First-principles data

Sc2MgIn5 in Amm2 by r²SCAN -> Vzz at the Mg nucleus -0.52 ×10²¹ V/m², (Vxx − Vyy)/Vzz at the Mg site 0.69, Mg quadrupolar coupling constant CQ (absolute value) 2.52 MHz, highest-frequency Mg NQR line 0.701 MHz
CaAg3O4 in Pm-3n by r²SCAN -> Vzz at the Ag nucleus 11.7 ×10²¹ V/m², (Vxx − Vyy)/Vzz at the Ag site 0.00, Vzz at the Ca nucleus 0.00 ×10²¹ V/m², Vzz at the O nucleus -11.1 ×10²¹ V/m², (Vxx − Vyy)/Vzz at the O site 0.00, O quadrupolar coupling constant CQ (absolute value) 6.87 MHz